crystal; symmetry; functional; result
Hg4SnS5; R-3m; MACE-MPA-0 (machine-learned potential); "volume of the unit cell (hexagonal axes) 669.3 Å³; number of formula units Z 3; volume per atom 22.31 Å³"
Cd2HgS2Se; P3m1, trigonal; optB86b-vdW; "volume of the unit cell 161.4 Å³; number of atoms in the cell 6"
K2CaZnP2; Ibam; r2SCAN+rVV10; volume of the unit cell (Z = 4) 627.1 Å³
TeSe5; P2, monoclinic; PET-OMAD-S+D3(BJ) (machine-learned potential); "volume of the unit cell 141.1 Å³; number of atoms in the cell 6; volume per atom 23.52 Å³"
Ba2CoZnSe6; Fm-3m, cubic; r²SCAN; "volume of the unit cell 985.1 Å³; number of formula units Z 4; volume per atom 24.63 Å³"
Y3GaO; Pm-3m; MACE-MPA-0 (machine-learned potential); volume of the unit cell (Z = 1) 104.7 Å³
L12 TiPt3; Pm-3m, cubic; GGA-PBEsol; "volume of the unit cell 59.36 Å³; number of formula units Z 1"
Rh5B4; P63/mmc, hexagonal; GGA-PBEsol; volume of the unit cell (18 atoms) 192.2 Å³